Computed values

compound, space group, method, density of states at the Fermi energy [per eV per atom]
Y6AlTe3Se2, C2/m, r2SCAN+rVV10, 0.45
NbWIr6, P4/mmm, r²SCAN, 0.40
Ba3Rh6PtB2, R-3m, r²SCAN, 0.47
MgRuGe, I4mm, r²SCAN, 0.10
MgAu2ZnAl, P3m1, r²SCAN, 0.22
Y7Co2S2, Imm2, r²SCAN, 0.58
La2AgAu, Pmn2_1, r²SCAN, 0.62
K2TlUTe4, P2/m, r2SCAN+rVV10, 0.49
Y3FeC4, Immm, r²SCAN, 0.28
Mg2In5Ga2, P-1, r²SCAN, 0.40
CaPtSb, P-6m2, r²SCAN, 0.38
Mg2Ni3Ga, R-3m, r²SCAN, 0.38